Compound; Space group; Functional; Remark; Result
P2Se3; Cm; vdW-DF3-opt2; -; "unit cell volume 246.8 Å³; number of atoms in the cell 10; volume per atom 24.68 Å³"
Fe5Sn; Cmmm; DFT-PBEsol; -; unit cell volume (12 atoms) 149.0 Å³
GaHg2AgTe4; I-42m; PET-OMAD-S+D3(BJ) (machine-learned potential); -; "unit cell volume 496.4 Å³; number of atoms in the cell 16; volume per atom 31.02 Å³"
hcp Nb; P63/mmc; DFT-r2SCAN; -; unit cell volume (2 atoms) 37.10 Å³
Cr3N2; R-3m; DFT-PBEsol; -; "unit cell volume (hexagonal axes) 128.7 Å³; number of formula units Z 3"
In2CuAgNi2; Amm2; DFT-PBE; -; "unit cell volume 218.1 Å³; number of formula units Z 2; volume per atom 18.17 Å³"
Al2GaScN4; P4/mmm; PET-OMat-S (machine-learned potential); -; unit cell volume (8 atoms) 77.41 Å³
GaAl2B2As5; R3m; DFT-PBEsol; -; "unit cell volume (hexagonal axes, 30 atoms) 572.8 Å³; volume per atom 19.09 Å³"
Ba2PtGaAl2; P4mm; DFT-r2SCAN; -; "unit cell volume 166.0 Å³; number of formula units Z 1"
In4C3; R-3m; SevenNet-0 (machine-learned potential); -; "unit cell volume (hexagonal axes) 349.9 Å³; number of atoms in the cell 21"
Au4PbGe; I-4m2; DFT-PBEsol; -; "unit cell volume (Z = 2) 240.0 Å³; volume per atom 20.00 Å³"
V31YC32; Pm-3m; DFT-r2SCAN; -; unit cell volume (Z = 1) 582.4 Å³
GaPtSi; F-43m; DFT-r2SCAN; -; "unit cell volume 199.7 Å³; number of atoms in the cell 12; volume per atom 16.64 Å³"
SiN2; P-6m2; DFT-r2SCAN; -; "unit cell volume (Z = 1) 23.46 Å³; volume per atom 7.820 Å³"
BaU2O7; I41/amd; DFT-r2SCAN; -; "unit cell volume 614.8 Å³; number of formula units Z 4"
Ag2Ba2S3O; Fmmm; DFT-HSE06; -; unit cell volume (Z = 4) 768.8 Å³
Ba3Ti2SnO9; Pmm2; rigid-ion Morse (force field); doubtful; "unit cell volume 198.6 Å³; number of atoms in the cell 15"
Nb3NaB8; Fmmm; DFT-r2SCAN; -; unit cell volume (Z = 4) 446.9 Å³
BaFe2Al9; P6/mmm; DFT-r2SCAN; -; unit cell volume (12 atoms) 217.1 Å³
Ga8Co5; I41/a; DFT-r2SCAN; -; "unit cell volume 696.3 Å³; number of formula units Z 4"
Hf2CaSrO6; P4/mmm; DFT-PBE; -; "unit cell volume 139.8 Å³; number of formula units Z 1"
NaPF6; Fm-3m; DFT-PBE; -; "unit cell volume 501.1 Å³; number of formula units Z 4"
6H-SiC; P63mc; DFT-PBE; -; "unit cell volume 126.6 Å³; number of formula units Z 6"
SrRuP2O8; C2/m; DFT-r2SCAN; -; unit cell volume (Z = 2) 307.9 Å³
SiGe; R3m; DFT-r2SCAN; -; unit cell volume (hexagonal axes, 42 atoms) 896.8 Å³
NbTaP2; Imm2; DFT-PBE; -; "unit cell volume 127.6 Å³; number of formula units Z 2"
ZrHf2Se4S2; Cm; DFT-PBEsol; -; "unit cell volume 428.8 Å³; number of atoms in the cell 18"
Be2CdTe3; Cc; DFT-HSE06; -; "unit cell volume 624.2 Å³; number of atoms in the cell 24; volume per atom 26.01 Å³"
Mg2Cu4SiGeS8; Pm; r2SCAN+rVV10; -; "unit cell volume 300.0 Å³; number of atoms in the cell 16"
Ta2NiO6; C2/m; DFT-r2SCAN; -; "unit cell volume 216.7 Å³; number of atoms in the cell 18"
HgAg2Cs3Cl9; P-3m1; r2SCAN+rVV10; -; "unit cell volume 411.3 Å³; number of formula units Z 1; volume per atom 27.42 Å³"
Zr3BN; R-3; DFT-r2SCAN; -; "unit cell volume (hexagonal axes, 30 atoms) 472.3 Å³; volume per atom 15.74 Å³"